Computed values

Within band alignment in G0W0 (on r2SCAN's bands), the (01-12) surface of Sr5ZrTi4O15 (R-3m) is found to have a surface quasiparticle ionisation energy (IE) from G_0W_0 of 6.85 eV and a G0W0 electron affinity of the most stable surface of 2.96 eV.
The (001) surface plane of thallium lead chloride TlPb2Cl7 (P2_1/m, monoclinic) was studied in band alignment in G0W0 (on r2SCAN's bands), where its surface quasiparticle ionisation energy (IE) from G_0W_0 equals 9.54 eV and its G0W0 electron affinity of the most stable surface equals 5.59 eV.
Within band alignment in G0W0 (on r2SCAN's bands), the (0001) surface plane of sodium lead chloride Na2PbCl6 (P312, trigonal) is found to have a surface quasiparticle ionisation energy (IE) from G_0W_0 of 10.11 eV and a G0W0 electron affinity of the most stable surface of 6.36 eV.
an ordered W0.5Mo0.5O3(102) slab (P2_1, monoclinic) was studied in band alignment in G0W0 (on r2SCAN's bands), where its surface quasiparticle ionisation energy (IE) from G_0W_0 equals 9.77 eV and its G0W0 electron affinity of the most stable surface equals 6.49 eV.
Within band alignment in G0W0 (on r2SCAN's bands), the (110) surface plane of thallium niobium sulfide Tl3NbS4 (I-43m, cubic) is found to have a surface quasiparticle ionisation energy (IE) from G_0W_0 of 6.32 eV and an E_vac − E_CBM (G_0W_0) of 2.84 eV.
The (001) surface plane of zinc oxide ZnO (P4/nmm, tetragonal) was studied in band alignment in G0W0 (on r2SCAN's bands), where its surface quasiparticle ionisation energy (IE) from G_0W_0 equals 7.49 eV and its G0W0 electron affinity of the most stable surface equals 4.98 eV. As measured, ZnO (P63mc) has a surface ionisation energy of 7.82 eV (photothreshold) and a surface electron affinity of 4.35 eV (approximate).
Within band alignment in G0W0 (on r2SCAN's bands), the (0001) surface of InGaTeO6 (P312) is found to have a surface quasiparticle ionisation energy (IE) from G_0W_0 of 10.08 eV and a G0W0 electron affinity of the most stable surface of 6.07 eV.